Calculated properties

| Compound | Theory | Remark | Allen-Feldman thermal conductivity at 300 K [W m⁻¹ K⁻¹] | Thermal diffusivity (300 K) [mm²/s] |
|---|---|---|---|---|
| glassy Ge20Sb22Se43S15 | r2SCAN+rVV10 | a learned potential made the glass; this method failed its lab check; its conductivities tend to be low | 0.162 | 0.120 |
| glassy 41.4Bi2O3·43.8PbO·14.8Al2O3 | r2SCAN+rVV10 | a learned potential made the glass; this method failed its lab check; its conductivities tend to be low | 0.425 | 0.224 |
| glassy Sr20Ti20O60 (at.%) | r2SCAN+rVV10 | a learned potential made the glass; this method failed its lab check; its conductivities tend to be low | 0.710 | 0.324 |
| amorphous B42N36Si22 at 2.821 g/cm³ | r2SCAN+rVV10 | a learned potential made the glass; this method failed its lab check; its conductivities tend to be low | 1.28 | 0.556 |
| glassy 38.9Al2O3·47.2HfO2·13.9TiO2 | r2SCAN+rVV10 | a learned potential made the glass; this method failed its lab check; its conductivities tend to be low | 0.998 | 0.392 |
| glassy 83SiO2·10.5P2O5·6.4Y2O3 | r2SCAN+rVV10 | a learned potential made the glass; this method failed its lab check; its conductivities tend to be low | 0.756 | 0.427 |
| glassy Al0.94Si0.06O0.966N0.376 | r2SCAN+rVV10 | a learned potential made the glass; this method failed its lab check; its conductivities tend to be low | 1.49 | 0.628 |
| amorphous La53Ti33Si14 oxide | r2SCAN+rVV10 | a learned potential made the glass; this method failed its lab check; its conductivities tend to be low | 0.730 | 0.331 |
| glassy Si48C18N6H28 (at.%, ρ = 1.951 g/cm³) | r2SCAN+rVV10 | a learned potential made the glass; the alloy has partly unmixed; this method failed its lab check; its conductivities tend to be low | 0.518 | 0.311 |
| glassy Si58C8N29H5 (at.%, ρ = 2.353 g/cm³) | r2SCAN+rVV10 | a learned potential made the glass; this method failed its lab check; its conductivities tend to be low | 0.794 | 0.455 |
| glassy (HfO2)0.58(GeO2)0.3(SiO2)0.12 | r2SCAN+rVV10 | a learned potential made the glass; this method failed its lab check; its conductivities tend to be low | 0.649 | 0.287 |
| glassy 74.2HfO2·25.8La2O3 | r2SCAN+rVV10 | a learned potential made the glass; this method failed its lab check; its conductivities tend to be low | 0.773 | 0.331 |
| glassy Sb14Te86 | r2SCAN+rVV10 | a learned potential made the glass; this method failed its lab check; its conductivities tend to be low | 0.149 | 0.133 |
| glassy 57.1SiO2·14.3Li2O·28.6SrO | r2SCAN+rVV10 | a learned potential made the glass; this method failed its lab check; its conductivities tend to be low | 0.695 | 0.337 |
| glassy Si0.63La0.37O1.275N0.36 | r2SCAN+rVV10 | a learned potential made the glass; this method failed its lab check; its conductivities tend to be low | 0.680 | 0.339 |